Computed values

compound, space group, theory, result, measured
AlMgB4, P6/mmm, r²SCAN, energy above hull 0.0 meV/atom; cohesive energy 5.19 eV/atom; states at Fermi level 0.11 per eV per atom; unenhanced Sommerfeld coefficient 1.50 mJ/(mol K²); density 2.94 g/cm³, -
Ag2SrGe2, I4/mmm, r²SCAN, energy above hull 0.0 meV/atom; cohesive energy 3.42 eV/atom; states at Fermi level 0.29 per eV per atom; unenhanced Sommerfeld coefficient 3.40 mJ/(mol K²); density 6.93 g/cm³, -
Fe3MoSc2, P63/mmc, r²SCAN, energy above hull 78 meV/atom; cohesive energy 4.66 eV/atom; states at Fermi level 0.84 per eV per atom; unenhanced Sommerfeld coefficient 11.94 mJ/(mol K²); density 6.36 g/cm³, -
Ni2Y2SiC, Immm, r²SCAN, energy above hull 51 meV/atom; cohesive energy 5.58 eV/atom; states at Fermi level 0.76 per eV per atom; unenhanced Sommerfeld coefficient 10.74 mJ/(mol K²); density 5.60 g/cm³, -
AlMgLa2, P4/mmm, r²SCAN, energy above hull 38 meV/atom; cohesive energy 3.55 eV/atom; states at Fermi level 0.89 per eV per atom; unenhanced Sommerfeld coefficient 8.40 mJ/(mol K²); density 4.61 g/cm³, -
Np2ClF6, Immm, r2SCAN+U, energy above hull 48 meV/atom; states at Fermi level 0.57 per eV per atom; unenhanced Sommerfeld coefficient 11.97 mJ/(mol K²); density 7.38 g/cm³; states at Fermi level with spin-orbit coupling 0.62 per eV per atom, -
Pd7Bi2SbAs2, I4/mmm, r²SCAN, energy above hull 45 meV/atom; cohesive energy 3.79 eV/atom; states at Fermi level 0.45 per eV per atom; unenhanced Sommerfeld coefficient 12.7 mJ/(mol K²); density 9.92 g/cm³; formation energy with spin-orbit coupling -0.307 eV/atom, -
AcCo3Rb2F12, R-3, r2SCAN+U, energy above hull 54 meV/atom; states at Fermi level 0.29 per eV per atom; unenhanced Sommerfeld coefficient 12.4 mJ/(mol K²); density 4.79 g/cm³; formation energy with spin-orbit coupling -2.949 eV/atom, -
Ga6Mn6Sc, Imm2, r²SCAN, energy above hull 27 meV/atom; cohesive energy 3.39 eV/atom; states at Fermi level 0.46 per eV per atom; unenhanced Sommerfeld coefficient 14.0 mJ/(mol K²); density 6.66 g/cm³, -
Ba2KF6, Immm, r²SCAN, energy above hull 85 meV/atom; cohesive energy 4.52 eV/atom; states at Fermi level 0.67 per eV per atom; unenhanced Sommerfeld coefficient 14.22 mJ/(mol K²); density 3.99 g/cm³, -
Y8CP3Te4, R-3m, r2SCAN+rVV10, energy above hull 19 meV/atom; cohesive energy 5.58 eV/atom; states at Fermi level 0.35 per eV per atom; unenhanced Sommerfeld coefficient 13.3 mJ/(mol K²); density 5.54 g/cm³; formation energy with spin-orbit coupling -1.635 eV/atom, -
Pd3IrLa2Ge4, P-4m2, r²SCAN, energy above hull 28 meV/atom; cohesive energy 5.14 eV/atom; states at Fermi level 0.53 per eV per atom; unenhanced Sommerfeld coefficient 12.6 mJ/(mol K²); density 9.32 g/cm³; formation energy with spin-orbit coupling -0.858 eV/atom, -
AuCu4Sr2Sb3, P-4m2, r²SCAN, energy above hull 49 meV/atom; cohesive energy 3.53 eV/atom; states at Fermi level 0.26 per eV per atom; unenhanced Sommerfeld coefficient 6.2 mJ/(mol K²); density 7.64 g/cm³; formation energy with spin-orbit coupling -0.507 eV/atom, -
CdNiZr, Cmcm, r²SCAN, energy above hull 0.0 meV/atom; cohesive energy 4.17 eV/atom; states at Fermi level 0.39 per eV per atom; unenhanced Sommerfeld coefficient 2.79 mJ/(mol K²); density 8.11 g/cm³, -
TiZrMg2, P4mm, r²SCAN, energy above hull 36 meV/atom; cohesive energy 3.43 eV/atom; states at Fermi level 0.54 per eV per atom; unenhanced Sommerfeld coefficient 5.12 mJ/(mol K²); density 3.65 g/cm³, -
Bi3In2La, Cmmm, r2SCAN+rVV10, energy above hull 130 meV/atom; cohesive energy 3.19 eV/atom; states at Fermi level 0.38 per eV per atom; unenhanced Sommerfeld coefficient 5.34 mJ/(mol K²); density 9.09 g/cm³; formation energy with spin-orbit coupling -0.336 eV/atom, -
Ga10CoLa3, Pmmm, r²SCAN, energy above hull 2 meV/atom; cohesive energy 3.82 eV/atom; states at Fermi level 0.33 per eV per atom; unenhanced Sommerfeld coefficient 11.1 mJ/(mol K²); density 6.83 g/cm³, -
TiPd4, I4/m, r²SCAN, energy above hull 76 meV/atom; cohesive energy 4.70 eV/atom; states at Fermi level 1.00 per eV per atom; unenhanced Sommerfeld coefficient 11.85 mJ/(mol K²); density 10.55 g/cm³, -
IrCoO4, Cmmm, r2SCAN+U, energy above hull 15 meV/atom; states at Fermi level 0.25 per eV per atom; unenhanced Sommerfeld coefficient 3.60 mJ/(mol K²); density 8.37 g/cm³; formation energy with spin-orbit coupling -1.061 eV/atom, -
Ru2ZrY, P4/mmm, r²SCAN, energy above hull 0.0 meV/atom; cohesive energy 6.15 eV/atom; states at Fermi level 0.38 per eV per atom; unenhanced Sommerfeld coefficient 3.56 mJ/(mol K²); density 8.63 g/cm³, -
Al4AgPtSr2, Amm2, r²SCAN, energy above hull 39 meV/atom; cohesive energy 3.88 eV/atom; states at Fermi level 0.43 per eV per atom; unenhanced Sommerfeld coefficient 8.00 mJ/(mol K²); density 5.30 g/cm³; formation energy with spin-orbit coupling -0.569 eV/atom, -
AgIrLa2C, P4/mmm, r²SCAN, energy above hull 0.0 meV/atom; cohesive energy 5.61 eV/atom; states at Fermi level 0.36 per eV per atom; unenhanced Sommerfeld coefficient 4.20 mJ/(mol K²); density 8.71 g/cm³; formation energy with spin-orbit coupling -0.520 eV/atom, -
TbS, Fm-3m, r²SCAN, energy above hull 0.0 meV/atom; states at Fermi level 0.42 per eV per atom; unenhanced Sommerfeld coefficient 2.00 mJ/(mol K²); density 7.47 g/cm³, density 7.56 g/cm³ (NaCl type)
In2Ni4Sr3, C2/m, r²SCAN, energy above hull 96 meV/atom; cohesive energy 3.37 eV/atom; states at Fermi level 0.69 per eV per atom; unenhanced Sommerfeld coefficient 14.67 mJ/(mol K²); density 5.92 g/cm³, -
PtNi9Ti2, P4/mmm, r²SCAN, energy above hull 82 meV/atom; cohesive energy 5.04 eV/atom; states at Fermi level 0.84 per eV per atom; unenhanced Sommerfeld coefficient 23.8 mJ/(mol K²); density 9.83 g/cm³; formation energy with spin-orbit coupling -0.297 eV/atom, -
Pd2Rh3Nb3, Pmmm, r²SCAN, energy above hull 64 meV/atom; cohesive energy 5.89 eV/atom; states at Fermi level 0.76 per eV per atom; unenhanced Sommerfeld coefficient 14.32 mJ/(mol K²); density 10.86 g/cm³, -
BaCaB12, Fm-3m, r²SCAN, energy above hull 9 meV/atom; cohesive energy 6.08 eV/atom; states at Fermi level 0.011 per eV per atom; unenhanced Sommerfeld coefficient 0.4 mJ/(mol K²); density 3.43 g/cm³, -
Ru4MnTa5, P4/mmm, r²SCAN, energy above hull 69 meV/atom; cohesive energy 7.13 eV/atom; states at Fermi level 0.76 per eV per atom; unenhanced Sommerfeld coefficient 18.0 mJ/(mol K²); density 14.67 g/cm³; formation energy with spin-orbit coupling -0.324 eV/atom, -
MgTaPd2, P4/mmm, r²SCAN, energy above hull 70 meV/atom; cohesive energy 4.94 eV/atom; states at Fermi level 0.49 per eV per atom; unenhanced Sommerfeld coefficient 4.64 mJ/(mol K²); density 10.98 g/cm³; formation energy with spin-orbit coupling -0.472 eV/atom, -
Mg2Ag4F9, C2/c, r²SCAN, energy above hull 70 meV/atom; cohesive energy 3.72 eV/atom; states at Fermi level 0.43 per eV per atom; unenhanced Sommerfeld coefficient 15.2 mJ/(mol K²); density 5.19 g/cm³, -
ZnMoTi2, P4/mmm, r²SCAN, energy above hull 0.0 meV/atom; cohesive energy 4.33 eV/atom; states at Fermi level 0.92 per eV per atom; unenhanced Sommerfeld coefficient 8.72 mJ/(mol K²); density 6.81 g/cm³, -
Ba5Ca3, P4/mmm, r²SCAN, energy above hull 13 meV/atom; cohesive energy 2.04 eV/atom; states at Fermi level 0.72 per eV per atom; unenhanced Sommerfeld coefficient 13.60 mJ/(mol K²); density 2.89 g/cm³, -